| compound | symmetry | case | theory | remark | ω_max(Γ) [cm⁻¹] |
|---|---|---|---|---|---|
| InNaCs2I4 | P2/m | +3% (001) biaxial strain, out-of-plane dimension fixed | DFT-PBEsol | without LO-TO splitting | 98 |